Calculated properties

Within PET-OMAD-S (machine-learned potential), In$_{3}$PAsSb (No. 20) is found to have a unit-cell volume (Z = 4) of 698.9 Å³.

Within r2SCAN+U, LiCo$_{3}$MoO$_{5}$ (No. 15) is found to have a cell volume V of 393.2 Å³ and a number of atoms in the cell of 40.

Within DFT-HSE06, Zn2BeSeTeS (Cm) is found to have a unit cell volume of 522.1 Å³ and a number of formula units Z of 4.

Within PBE+D3(BJ), Zn2AsBr (R3m, rhombohedral) is found to have a unit-cell volume (hexagonal axes) of 300.5 Å³, a number of formula units Z of 3 and a volume per atom of 25.04 Å³.

CaHfNi$_{2}$C$_{2}$ (No. 115) was studied in DFT-PBE, where its unit cell volume equals 87.44 Å³, its number of atoms in the cell equals 6 and its volume per atom equals 14.57 Å³.

Within r2SCAN+rVV10, C$_{26}$H$_{6}$F$_{10}$N$_{2}$ (No. 2) is found to have a unit cell volume of 493.7 Å³ and a number of formula units Z of 1.

InGa$_{3}$P$_{3}$As (No. 156) was studied in DFT-PBEsol, where its cell volume V equals 176.1 Å³ and its number of formula units Z equals 1.

CoRuGeSi (No. 99) was studied in DFT (LDA), where its unit cell volume equals 49.94 Å³ and its number of atoms in the cell equals 4.

Al$_{4}$C$_{3}$ (No. 227) was studied in DFT-r2SCAN, where its unit cell volume equals 625.5 Å³, its number of atoms in the cell equals 56 and its volume per atom equals 11.17 Å³.

B$_{3}$AsSb$_{2}$ (No. 119) was studied in DFT-PBE, where its volume of the unit cell (12 atoms) equals 206.2 Å³ and its volume per atom equals 17.18 Å³.

Within DFT-r2SCAN, Y$_{2}$MnIr$_{4}$P$_{3}$ (No. 115) is found to have a cell volume of 161.6 Å³, a number of atoms in the cell of 10 and a volume per atom of 16.16 Å³.

Within r2SCAN+rVV10+SOC, In$_{2}$Al$_{4}$N$_{3}$As$_{3}$ (No. 156) is found to have a unit-cell volume (12 atoms) of 211.5 Å³.